Simulation summary

Crystal; Functional; Energy difference ΔE with respect to the starting configuration [eV]
Si: silicon with 2 B and 1 Pt added, and 1 Si removed, in charge state −2, structure f37cb0; PBEsol; 0.06